Computed values

When tetragonal Sr<sub>2</sub>TiO<sub>3</sub>F<sub>2</sub> (P4/nmm, tetragonal) is calculated with PBEsol, the unit cell volume (16 atoms) is 220.5 Å³ and the volume per atom is 13.78 Å³.

We ran PBEsol on hexagonal Mg<sub>3</sub>Pt<sub>2</sub>PdGa<sub>3</sub> (P-62m, hexagonal) and found that its unit cell volume (9 atoms) is 149.8 Å³ and its volume per atom is 16.64 Å³.

When monoclinic Ba<sub>2</sub>CaGeTe<sub>4</sub> (P2/m, monoclinic) is calculated with LDA, the unit cell volume (8 atoms) is 270.8 Å³ and the volume per atom is 33.84 Å³.

When AlSb is calculated with r2SCAN, the unit cell volume (8 atoms) is 236.5 Å³ and the volume per atom is 29.56 Å³.

When orthorhombic Fe<sub>2</sub>Pd<sub>3</sub>Ni<sub>3</sub> (Pmmm, orthorhombic) is calculated with r2SCAN+rVV10, the unit cell volume (8 atoms) is 100.3 Å³.

We ran SevenNet-0 (machine-learned potential) on tetragonal RbLiMgSe<sub>2</sub> (I-4m2, tetragonal) and found that its unit cell volume is 270.6 Å³ and its number of atoms in the cell is 10.

When tetragonal Co<sub>2</sub>HfSi<sub>2</sub> (I4/mmm, tetragonal) is calculated with PET-OMat-S (machine-learned potential), the unit cell volume is 133.6 Å³ and the number of formula units Z is 2.

We ran PET-MAD-S 1.6 (machine-learned potential) on tetragonal Ti<sub>8</sub>Ge (I4/mmm, tetragonal) and found that its unit cell volume (18 atoms) is 301.2 Å³ and its volume per atom is 16.73 Å³.